Computed values

monoclinic bismuth diselenide (BiSe₂) in No. 12 by PET-OMAD-S+D3(BJ) (machine-learned potential) => unit cell volume (24 atoms) 598.4 Å³, volume per atom 24.93 Å³
tetragonal manganese ferrite (MnFe₂O₄) in No. 122 by r2SCAN+U => unit cell volume 360.6 Å³, number of formula units Z 4
hexagonal ZrHf₂N in No. 194 by r²SCAN => unit cell volume 139.8 Å³, number of atoms in the cell 8
monoclinic Cu₂SrGeS₂Se₂ in No. 5 by r2SCAN+rVV10 => unit cell volume (Z = 2) 353.3 Å³
Cu3Au-type Pt₃Hf by r²SCAN => unit cell volume (Z = 1) 64.32 Å³, volume per atom 16.08 Å³
tetragonal Ni₂UP₂ in No. 139 by GGA-PBEsol => unit cell volume (10 atoms) 135.5 Å³
triclinic SnLa₃C in No. 2 by r²SCAN => unit cell volume 289.1 Å³, number of atoms in the cell 10
BaLi2AgZn in I4mm by r²SCAN => unit cell volume 252.1 Å³, number of atoms in the cell 10